DFT results

- ThBeC (space group P63/mmc): r2SCAN electrical resistivity due to phonon scattering at 300 K in the direction of highest conductivity, calculated with r²SCAN 12.47 μΩ-cm, resistivity ratio of the least conductive to the most conductive direction at the r2SCAN level 1.87, Ziman resistivity ρ_e-ph at T = 77 K (r²SCAN) 1.82 μΩ-cm, phonon-limited (1/ρ)(dρ/dT) at T = 300 K from r2SCAN 0.42 % per K, electron momentum relaxation time at 300 K (Drude model) 28.0 fs, r2SCAN plasma frequency 3.44 eV
- La3SnC (space group Pm-3m): r2SCAN electrical resistivity due to phonon scattering at 300 K in the direction of highest conductivity, calculated with r²SCAN 96.48 μΩ-cm, resistivity ratio of the least conductive to the most conductive direction at the r2SCAN level 1, Ziman resistivity ρ_e-ph at T = 77 K (r²SCAN) 17.67 μΩ-cm, phonon-limited (1/ρ)(dρ/dT) at T = 300 K from r2SCAN 0.36 % per K, r2SCAN Drude scattering time τ at 300 K 5.6 fs, r2SCAN plasma frequency 3.00 eV
- Cu3Au-type TiPt3: r2SCAN electrical resistivity due to phonon scattering at 300 K in the direction of highest conductivity, calculated with r²SCAN 14.46 μΩ-cm, resistivity ratio of the least conductive to the most conductive direction at the r2SCAN level 1, Ziman resistivity ρ_e-ph at T = 77 K (r²SCAN) 2.42 μΩ-cm, phonon-limited (1/ρ)(dρ/dT) at T = 300 K from r2SCAN 0.36 % per K, r2SCAN Drude scattering time τ at 300 K 51.7 fs, r2SCAN plasma frequency 2.56 eV
- B2 YZn (space group Pm-3m): r2SCAN electrical resistivity due to phonon scattering at 300 K in the direction of highest conductivity, calculated with r²SCAN 38.64 μΩ-cm, resistivity ratio of the least conductive to the most conductive direction at the r2SCAN level 1, Ziman resistivity ρ_e-ph at T = 77 K (r²SCAN) 7.16 μΩ-cm, phonon-limited (1/ρ)(dρ/dT) at T = 300 K from r2SCAN 0.351 % per K, r2SCAN Drude scattering time τ at 300 K 6.2 fs, r2SCAN plasma frequency 4.52 eV
- MgIn3 (space group Pm-3m): r2SCAN electrical resistivity due to phonon scattering at 300 K in the direction of highest conductivity, calculated with r²SCAN 8.56 μΩ-cm, resistivity ratio of the least conductive to the most conductive direction at the r2SCAN level 1, Ziman resistivity ρ_e-ph at T = 77 K (r²SCAN) 1.91 μΩ-cm, phonon-limited (1/ρ)(dρ/dT) at T = 300 K from r2SCAN 0.34 % per K, r2SCAN Drude scattering time τ at 300 K 7.5 fs, r2SCAN plasma frequency 8.72 eV
- Y2CdH2 (space group I4/mmm): r2SCAN electrical resistivity due to phonon scattering at 300 K in the direction of highest conductivity, calculated with r²SCAN 21.82 μΩ-cm, resistivity ratio of the least conductive to the most conductive direction at the r2SCAN level 1.91, Ziman resistivity ρ_e-ph at T = 77 K (r²SCAN) 4.94 μΩ-cm, phonon-limited (1/ρ)(dρ/dT) at T = 300 K from r2SCAN 0.363 % per K, r2SCAN Drude scattering time τ at 300 K 12.7 fs, r2SCAN plasma frequency 3.85 eV
- Sc3As2S (space group I4/mmm): r2SCAN electrical resistivity due to phonon scattering at 300 K in the direction of highest conductivity, calculated with r²SCAN 17.29 μΩ-cm, resistivity ratio of the least conductive to the most conductive direction at the r2SCAN level 1.14, Ziman resistivity ρ_e-ph at T = 77 K (r²SCAN) 2.13 μΩ-cm, phonon-limited (1/ρ)(dρ/dT) at T = 300 K from r2SCAN 0.382 % per K, r2SCAN Drude scattering time τ at 300 K 14.9 fs, r2SCAN plasma frequency 4.17 eV
- Sc2BeZn (space group Fm-3m): r2SCAN electrical resistivity due to phonon scattering at 300 K in the direction of highest conductivity, calculated with r²SCAN 24.08 μΩ-cm, resistivity ratio of the least conductive to the most conductive direction at the r2SCAN level 1, Ziman resistivity ρ_e-ph at T = 77 K (r²SCAN) 3.02 μΩ-cm, phonon-limited (1/ρ)(dρ/dT) at T = 300 K from r2SCAN 0.393 % per K, r2SCAN Drude scattering time τ at 300 K 9.7 fs, r2SCAN plasma frequency 4.59 eV
- RbNi2P2 (space group I4/mmm): r2SCAN electrical resistivity due to phonon scattering at 300 K in the direction of highest conductivity, calculated with r²SCAN 19.39 μΩ-cm, resistivity ratio of the least conductive to the most conductive direction at the r2SCAN level 33.50, Ziman resistivity ρ_e-ph at T = 77 K (r²SCAN) 4.68 μΩ-cm, phonon-limited (1/ρ)(dρ/dT) at T = 300 K from r2SCAN 0.367 % per K, electron momentum relaxation time at 300 K (Drude model) 7.5 fs, r2SCAN plasma frequency 4.77 eV
- A15 V3Ir: r2SCAN electrical resistivity due to phonon scattering at 300 K in the direction of highest conductivity, calculated with r²SCAN 16.84 μΩ-cm, resistivity ratio of the least conductive to the most conductive direction at the r2SCAN level 1, Ziman resistivity ρ_e-ph at T = 77 K (r²SCAN) 1.54 μΩ-cm, phonon-limited (1/ρ)(dρ/dT) at T = 300 K from r2SCAN 0.40 % per K, r2SCAN Drude scattering time τ at 300 K 18.3 fs, r2SCAN plasma frequency 3.98 eV
- CaSn (space group Cmcm): r2SCAN electrical resistivity due to phonon scattering at 300 K in the direction of highest conductivity, calculated with r²SCAN 32.55 μΩ-cm, resistivity ratio of the least conductive to the most conductive direction at the r2SCAN level 2.04, Ziman resistivity ρ_e-ph at T = 77 K (r²SCAN) 7.32 μΩ-cm, phonon-limited (1/ρ)(dρ/dT) at T = 300 K from r2SCAN 0.351 % per K, electron momentum relaxation time at 300 K (Drude model) 14.8 fs, r2SCAN plasma frequency 2.90 eV
- SrPd2Cd2 (space group I4/mmm): r2SCAN electrical resistivity due to phonon scattering at 300 K in the direction of highest conductivity, calculated with r²SCAN 7.57 μΩ-cm, resistivity ratio of the least conductive to the most conductive direction at the r2SCAN level 1.47, Ziman resistivity ρ_e-ph at T = 77 K (r²SCAN) 1.74 μΩ-cm, phonon-limited (1/ρ)(dρ/dT) at T = 300 K from r2SCAN 0.34 % per K, electron momentum relaxation time at 300 K (Drude model) 23.5 fs, r2SCAN plasma frequency 4.96 eV
- Zr2GeTe2 (space group R-3m): r2SCAN electrical resistivity due to phonon scattering at 300 K in the direction of highest conductivity, calculated with r²SCAN 20.48 μΩ-cm, resistivity ratio of the least conductive to the most conductive direction at the r2SCAN level 3.22, Ziman resistivity ρ_e-ph at T = 77 K (r²SCAN) 4.10 μΩ-cm, phonon-limited (1/ρ)(dρ/dT) at T = 300 K from r2SCAN 0.363 % per K, r2SCAN Drude scattering time τ at 300 K 15.3 fs, r2SCAN plasma frequency 3.47 eV
- LiNi2Al4 (space group R-3m): r2SCAN electrical resistivity due to phonon scattering at 300 K in the direction of highest conductivity, calculated with r²SCAN 5.59 μΩ-cm
- Sc2PbTe (space group P-6m2): r2SCAN electrical resistivity due to phonon scattering at 300 K in the direction of highest conductivity, calculated with r²SCAN 33.45 μΩ-cm, resistivity ratio of the least conductive to the most conductive direction at the r2SCAN level 1.6, Ziman resistivity ρ_e-ph at T = 77 K (r²SCAN) 5.66 μΩ-cm, phonon-limited (1/ρ)(dρ/dT) at T = 300 K from r2SCAN 0.36 % per K, r2SCAN Drude scattering time τ at 300 K 23.2 fs, r2SCAN plasma frequency 2.35 eV